cubic Na3PSe4 (I-43m) was studied in r²SCAN (remark: signs depend on the cell's orientation), where its electronic contribution to the Pockels coefficient r41 equals -3.79 pm/V.
cubic CsClO4 (F-43m) was studied in r²SCAN (remark: signs depend on the cell's orientation), where its electronic contribution to the Pockels coefficient r41 equals 0.30 pm/V.